Simulation summary

orthorhombic MoP2(010)/orthorhombic AlInN2(100) [wurtzite (11-20)] interface; r²SCAN+rVV10; smallest cross-interface atomic separation 1.61 Å; dipole potential step across the interface 1.09 eV
rhombohedral Zr3O(0001)/trigonal MgCl2(0001) interface; r²SCAN+rVV10; smallest cross-interface atomic separation 2.89 Å; dipole potential step across the interface 0.409 eV
cubic VN(100)/cubic AlP(100) interface; r²SCAN+rVV10; smallest cross-interface atomic separation 1.87 Å; dipole potential step across the interface -1.38 eV
hexagonal Hf(0001)/cubic GeTe(111) interface; r²SCAN+rVV10; smallest cross-interface atomic separation 2.73 Å; dipole potential step across the interface 0.554 eV